Computed values

- Fe2Ru2Pt4Ni5 in Cm: r2SCAN meta-GGA unit cell volume 338.6 Å³, number of formula units Z 2
- orthorhombic SnAlCu6 in Pmm2: DFT (PBEsol) unit cell volume (8 atoms) 103.4 Å³, volume per atom 12.93 Å³
- double perovskite BiNaCs2Cl6: PBE0 unit cell volume (40 atoms) 1322 Å³, volume per atom 33.04 Å³
- orthorhombic VBiSe4 in Cmmm: MACE-MPA-0 (machine-learned potential) unit cell volume (Z = 2) 323.4 Å³
- CeCoIn5 in P4/mmm: rVV10 unit cell volume (Z = 1) 166.4 Å³, volume per atom 23.77 Å³
- tetragonal TlK2PO4 in I-42m: HSE06 hybrid DFT unit cell volume (Z = 2) 290.6 Å³
- tetragonal TiHfPb2O6 in I4/m: DFT (PBE) unit cell volume 267.0 Å³, number of atoms in the cell 20
- rhombohedral TaHfSi2 in R-3m: PET-OMat-S (machine-learned potential) unit cell volume (hexagonal axes, Z = 3) 216.4 Å³, volume per atom 18.03 Å³
- tetragonal Zn6NbTi in P4/mmm: r2SCAN+rVV10 unit cell volume 116.4 Å³, number of formula units Z 1
- rock-salt LaO: r2SCAN meta-GGA unit cell volume (8 atoms) 136.5 Å³
- Al2SeS in R3m: r2SCAN+D3(BJ) unit cell volume (hexagonal axes, 12 atoms) 278.5 Å³
- InAl2F9 in P321: r2SCAN meta-GGA unit cell volume (12 atoms) 146.8 Å³, volume per atom 12.23 Å³
- monoclinic Sr2SiO6C in P2_1: r2SCAN meta-GGA unit cell volume 272.8 Å³, number of atoms in the cell 20, volume per atom 13.64 Å³
- tetragonal NiLi2H4 in I4/mmm: DFT (PBEsol) unit cell volume 111.8 Å³, number of formula units Z 2
- orthorhombic Ga3MnMg2 in Cmcm: r2SCAN meta-GGA unit cell volume (Z = 4) 406.1 Å³
- monoclinic Sn2Cu2Ca in C2/m: DFT-LDA unit cell volume (10 atoms) 200.7 Å³